{"formula": "B2 NiMn", "sg": "Pm-3m, #221", "xc": "PW91", "net moment m per formula unit [μB]": 4.34}
{"formula": "TiFe6Ga6", "sg": "Immm", "xc": "r²SCAN", "total spin moment per formula unit [μB]": 13.76}
{"formula": "SrPr2Sc2O7", "sg": "Cmc21, #36", "xc": "r2SCAN+rVV10", "remark": "4f moments left out", "magnetic moment [μB per formula unit]": 0.00}
{"formula": "CeIr3B2", "sg": "P6/mmm", "xc": "r²SCAN", "remark": "the magnetic order is undecided", "net moment per formula unit [μB]": 0.86}
{"formula": "Mo2RuB2", "sg": "Pnnm, #58", "xc": "r²SCAN", "magnetic moment [μB per formula unit]": 0.00}
{"formula": "HfNi4Al8", "sg": "I4/mmm", "xc": "r²SCAN", "total magnetic moment [μB per formula unit]": 0.00}
{"formula": "Ba3LaBi2", "sg": "Cmcm, #63", "xc": "PBE", "net magnetic moment [μB/formula unit]": 0.00}
{"formula": "Sr3Ca2Bi3", "sg": "P63/mcm, #193", "xc": "r2SCAN+rVV10", "magnetic moment [μB/formula unit]": 0.98}
{"formula": "YGeO3", "sg": "P-1, #2", "xc": "r²SCAN", "total magnetic moment [μB per formula unit]": 0.00}
{"formula": "RbCaSb", "sg": "P4/nmm", "xc": "r²SCAN", "magnetic moment per formula unit [μB]": 0.00}
{"formula": "Rh2TaSn", "sg": "I4/mmm", "xc": "r²SCAN", "remark": "the magnetic order is undecided", "total magnetic moment [μB per formula unit]": 0.46}
{"formula": "TaNbMo2C2N2", "sg": "Pmm2, #25", "xc": "r²SCAN", "magnetic moment [μB per formula unit]": 0.00}
{"formula": "Mn2ClI5", "sg": "Amm2, #38", "xc": "vdW-DF2", "remark": "another spin order may be lower", "magnetic moment [μB/formula unit]": 8.00}
{"formula": "KInSe2", "sg": "R-3m, #166", "xc": "r²SCAN", "total spin moment [μB/formula unit]": 0.00}
{"formula": "TiCo8", "sg": "C2/m", "xc": "mBEEF", "remark": "doubtful; another spin order may be lower", "magnetic moment per formula unit [μB]": 12.25}
{"formula": "MgMnO3 ilmenite", "xc": "r²SCAN", "total magnetic moment [μB per formula unit]": 0.00}